{"formula": "ScIn(BO3)2", "sg": "R-3", "case": "N on O's site, in the growth that favours it most", "xc": "r2SCAN with HSE06 band edges", "remark": "further charges may be stable", "formation energy with Fermi level in mid gap [eV]": 2.42}